According to LDA, rock-salt GeS in Fm-3m has a unit cell volume (Z = 4) of 148.3 Å³ and a volume per atom of 18.53 Å³.

At the HSE level, ZrMoC2 in P63/mmc shows a unit cell volume (8 atoms) of 89.61 Å³.

According to B3LYP, millerite (nickel sulphide) has a unit cell volume (hexagonal axes) of 280.6 Å³ and a number of formula units Z of 9.

At the r²SCAN level, Na2Cu2US4 in No. 12 shows a unit cell volume (Z = 2) of 360.4 Å³.

According to r²SCAN, SrHgIn3 in No. 107 has a unit cell volume (Z = 2) of 279.4 Å³ and a volume per atom of 27.94 Å³.

According to PET-OMAD-S+D3(BJ) (machine-learned potential), Hf2ZrS4Se2 in No. 12 has a unit cell volume (18 atoms) of 381.2 Å³.

According to PET-OMat-S (machine-learned potential), Ta3CrAl2C2 in No. 156 has a unit cell volume (8 atoms) of 110.4 Å³.

According to GGA-PBE, B2 ZrRu has a unit cell volume of 34.98 Å³, a number of formula units Z of 1 and a volume per atom of 17.49 Å³.

According to LDA, Hf3NbC4 in Pm-3m has a unit cell volume (8 atoms) of 93.28 Å³.

According to r²SCAN, HfTi2Hg2C2 in No. 166 has a unit cell volume (hexagonal axes) of 318.8 Å³ and a number of formula units Z of 3.

At the r²SCAN level, MnNi5 in No. 123 (remark: not the ground state) shows a unit cell volume (Z = 1) of 66.43 Å³.

According to r²SCAN+SOC, La2Y2BiSb in Imma has a unit cell volume of 769.1 Å³ and a number of atoms in the cell of 24.

According to r²SCAN, BaCdS2 in No. 166 has a unit cell volume (hexagonal axes) of 465.8 Å³ and a number of atoms in the cell of 12.

According to HSE, LuRu2GeC in No. 63 has a unit cell volume of 301.7 Å³ and a number of formula units Z of 4.

At the GGA-PBE level, CuAu-ordered Ga2PAs shows a unit cell volume of 89.68 Å³ and a number of atoms in the cell of 4.

According to HSE12s, La4PSe2S in No. 139 has a unit cell volume of 436.3 Å³ and a number of atoms in the cell of 16.

According to LDA, antiperovskite Cr3GaN in Pm-3m has a unit cell volume of 52.60 Å³, a number of formula units Z of 1 and a volume per atom of 10.52 Å³.

At the r²SCAN level, Sr2ScPd4Ga3 in No. 115 shows a unit cell volume of 205.8 Å³ and a number of atoms in the cell of 10.

According to r²SCAN, MgZnGeS4 in No. 82 has a unit cell volume (14 atoms) of 305.1 Å³.

According to MACE-MPA-0 (machine-learned potential), Hf5NbC6 in No. 12 has a unit cell volume (24 atoms) of 296.7 Å³.

According to r²SCAN, Ca2Ni3O8 in C2/m has a unit cell volume (26 atoms) of 287.0 Å³.

According to PBEsol+D3(BJ), elemental fluorine (F) in No. 176 has a unit cell volume of 205.4 Å³ and a number of atoms in the cell of 12.

At the r²SCAN level, InTiN2 in No. 33 shows a unit cell volume (16 atoms) of 227.4 Å³.

At the PET-OMat-S (machine-learned potential) level, Ti2RuNi2Ag5 in No. 123 shows a unit cell volume of 156.5 Å³, a number of formula units Z of 1 and a volume per atom of 15.65 Å³.